Calculated properties

Calculations on monoclinic sodium copper fluoride (Na2CuF6) in P2_1/c, #14 with r2SCAN yield a largest on-site spin moment (sphere-integrated) of 0.54 μB, an average spin splitting in the highest 1 eV of occupied states of 0.009 eV, an average spin splitting within 1 eV above the conduction band minimum of 0.001 eV and a min E(other magnetic orders) − min E(altermagnetic orders) of 0.0 meV per magnetic atom.
Calculations on Ca2La7 in P-31m with r2SCAN yield a largest on-site spin moment (sphere-integrated) of 0.59 μB.